Computed values

formula  space group  method  reflectance at a wavelength of 450 nm [%]  reflectance at a wavelength of 550 nm [%]  reflectance at a wavelength of 633 nm [%]  reflectance at a wavelength of 650 nm [%]
AlZr4N2S  P-6m2  r²SCAN  52  54  52  53